MgSiO3 post-perovskite (space group #63), -3% biaxial strain in the (001) plane | PET-OMAD-S (machine-learned potential) | E_strained − E_unstrained: 24.80 meV atom⁻¹ | average of the two in-plane principal stresses (tension taken as positive): -17.19 GPa
Mn2FeCuN (space group #123) | DFT-r2SCAN | modulus of rigidity: 62 GPa | Young's modulus E: 163 GPa
YCo2P2 (space group #164) | DFT-r2SCAN | electron occupation of the 4d subshell per yttrium atom: 2.3 | electron occupation of the 3d subshell per cobalt atom: 8.0 | Co 3d-band center vs. EF (occupied states): -2.08 eV | electron occupation of the 3p subshell per phosphorus atom: 3.7 | P 3p-band center vs. EF (occupied states): -4.50 eV
Ba2RhAuZn6 (space group #225) | DFT-r2SCAN | V/N: 24 Å^3/atom